DFT results

When tetragonal CaCoB (P4/nmm) is calculated with r²SCAN+rVV10, the mass per unit volume is 3.59 g/cm³, the atomization energy per atom is 4.80 eV/atom and the DOS at the Fermi level is 0.176 per eV per atom.

We ran GGA-PBE on monoclinic europium oxysulfate (C2/c) and found that its magnetic moment per atom is 1.33 Bohr magnetons per atom.

When the (110) surface of NbFeSb (F-43m) (4.2 Å film) is calculated with GGA-PBE (remark: doubtful), the γ_surf is 1.80 J/m^2.

We ran r2SCAN meta-GGA on Li5BiO5 (C2/m) and found that its ε_elec from r2SCAN is 3.56.

We ran strained cells' levels (r²SCAN, without spin-orbit coupling) on rhombohedral LuCuCd2Se4 (R3m) and found that its electron deformation potential is 3.9 eV.

When hexagonal RhBe3 (P63/mmc) is calculated with r2SCAN meta-GGA, the mass per unit volume is 5.78 g/cm³, the decomposition energy ΔEd (compound minus competing phases) is 32 meV per atom, the atomization energy per atom is 4.67 eV/atom and the DOS at the Fermi level is 0.27 per eV per atom.

When hexagonal ZrBeB (P-6m2) is calculated with r2SCAN meta-GGA, the mass per unit volume is 5.23 g/cm³, the decomposition energy ΔEd (compound minus competing phases) is 5 meV per atom, the atomization energy per atom is 5.86 eV/atom and the DOS at the Fermi level is 0.35 per eV per atom.

When spinel MgGa2O4 (Fd-3m) is calculated with GGA-PBEsol, the mass per unit volume is 5.168 g/cm³, the mean distance to the closest neighbouring atom is 1.981 Å, the cell parameter a is 8.365 Å and the mean bond length between the Ga site and its 6 nearest neighbours is 2.003 Å. Experiment gives it a density of 5.298 g/cm³ (spinel, X-ray density) and a = 8.28 Å (spinel, polycrystal).

We ran r2SCAN meta-GGA on cubic scandium nitride (Fm-3m) (in the TiN lattice) and found that its DOS within ~0.2 eV of EF is 0.018 states/eV per atom.

We ran PBE force theorem, mean field on tetragonal Rb2MnPdCl6 (P4/mmm) (transition: Néel) and found that its mean-field Néel temperature from the magnetic force theorem is 579 K.

When rhombohedral CoIr4Al5 (R-3m) is calculated with r2SCAN meta-GGA, the max. atomic moment is 1.21 Bohr magnetons, the μ_0M_s is 0.00 T, the absolute value of the spin polarization at EF is 0.0 % and the energy of the lowest non-ferromagnetic order relative to the ferromagnetic state is -74 meV per magnetic atom.

We ran r2SCAN meta-GGA on tetragonal TlCu6S4 (I4/mmm) and found that its theoretical electronic band gap is 0.00 eV.